DFT results

Crystal, Symmetry, Method, Result
BNbO₄, "I4₁/amd, no. 141", PET-OMAD-S (machine-learned potential), lowest optical phonon at the zone centre (negative if imaginary) 140.4 cm⁻¹; mean linear thermal expansion coefficient at 300 K 3.203 10⁻⁶/K; thermal expansion coefficient across the c axis at 300 K 3.218 10⁻⁶/K; thermal expansion coefficient along the c axis at 300 K 3.173 10⁻⁶/K; mean Grüneisen parameter at 300 K 0.848; heat capacity at constant pressure at 300 K 91.86 J/(mol K)
CuPt-ordered In₂AsSb, "R3m, no. 160", r²SCAN, lowest optical phonon at the zone centre (negative if imaginary) 38.07 cm⁻¹; mean linear thermal expansion coefficient at 300 K 6.238 10⁻⁶/K; thermal expansion coefficient across the c axis at 300 K 6.331 10⁻⁶/K; thermal expansion coefficient along the c axis at 300 K 6.051 10⁻⁶/K; mean Grüneisen parameter at 300 K 0.732; heat capacity at constant pressure at 300 K 96.36 J/(mol K)
lead hafnium oxide (PbHfO₃), "P2₁/m, no. 11", PET-OMAD-S (machine-learned potential), lowest optical phonon at the zone centre (negative if imaginary) 55.21 cm⁻¹; mean linear thermal expansion coefficient at 300 K 9.062 10⁻⁶/K; mean Grüneisen parameter at 300 K 0.922; heat capacity at constant pressure at 300 K 102.65 J/(mol K); entropy at 298.15 K 124.30 J/(mol K)
α-TiAu, -, PET-OMAD-S (machine-learned potential), lowest optical phonon at the zone centre (negative if imaginary) 106.3 cm⁻¹; mean linear thermal expansion coefficient at 300 K 10.22 10⁻⁶/K; mean Grüneisen parameter at 300 K 1.930; heat capacity at constant pressure at 300 K 47.76 J/(mol K); entropy at 298.15 K 69.46 J/(mol K)
NbGe2, I4/mmm, PBEsol, lowest optical phonon at the zone centre (negative if imaginary) 166.4 cm⁻¹; mean linear thermal expansion coefficient at 300 K 9.390 10⁻⁶/K; thermal expansion coefficient across the c axis at 300 K 9.374 10⁻⁶/K; thermal expansion coefficient along the c axis at 300 K 9.422 10⁻⁶/K; mean Grüneisen parameter at 300 K 1.778; heat capacity at constant pressure at 300 K 72.18 J/(mol K)
SnHgS2, R3m, r²SCAN, lowest optical phonon at the zone centre (negative if imaginary) 17.20 cm⁻¹; mean linear thermal expansion coefficient at 300 K 8.956 10⁻⁶/K; thermal expansion coefficient across the c axis at 300 K 11.86 10⁻⁶/K; thermal expansion coefficient along the c axis at 300 K 3.156 10⁻⁶/K; mean Grüneisen parameter at 300 K 0.591; heat capacity at constant pressure at 300 K 95.92 J/(mol K)